First-principles data

When the yttrium platinum hydride YPt₃H (Pm3̄m, no. 221) is calculated with r2SCAN, the V/N is 14 Å^3/atom. When the niobium indium carbide Nb₂In₇C (R3̄m, no. 166) is calculated with PBEsol, the mass per unit volume is 7.82 g/cm3 and the density of states at the Fermi level is 0.43 per eV per atom. When FeCoSi4 (P4/mmm) is calculated with r2SCAN, the formation energy is -0.2 eV per atom. We ran r2SCAN on Mg2WMo2O8 (Cmc21) and found that its formation energy is -2.4 eV per atom. We ran r2SCAN+rVV10 on Cs2LaLuS4 (P-3m1) and found that its total magnetic moment per atom is 0.0 Bohr magnetons per atom. We ran optB86b-vdW on the gallium tin chloride Ga₂SnCl₈ (C2/m, no. 12) and found that its formation energy is -1.3 eV per atom. When CsCl-type caesium iodide (Pm3̄m, no. 221) is calculated with HSE06@PBE, the calculated energy gap is 4.9 eV. Experiment gives CsI (Pm-3m) a band gap of 6.4 eV (B2 (CsCl type), at zero pressure). When SrGaSiH (P6₃mc, no. 186) is calculated with r2SCAN, the mass per unit volume is 4.08 g/cm3, the decomposition energy ΔEd (compound minus competing phases) is 81 meV atom⁻¹ and the atomization energy per atom is 3.34 eV per atom.